Compound & Space group & Case & Theory & Remark & Result \\
\hline
a-Ta2O5-ZrO2-Al2O3 (molar ratio 50.8:41.3:7.9) & - & - & DFT-r2SCAN & a learned potential made the glass & ε(0) 18.335 \\
Pr2Te4O11 & C2/c & - & DFT-r2SCAN & - & square root of the per-axis mean-square displacement (MSD) of Pr at 298 K 0.082 angstrom; square root of the per-axis mean-square displacement (MSD) of Te at 298 K 0.088 angstrom; square root of the per-axis mean-square displacement (MSD) of O at 298 K 0.109 angstrom \\
rutile SnO2 & - & Vac_O–Vac_O complex & DFT-HSE06 & v_O–v_O(+4) may not be converged & total spin moment for q = +4 0 μ_B \\
InAsTe3 & R3m & - & DFT-HSE06 & - & calculated electronic band gap 0.09 eV \\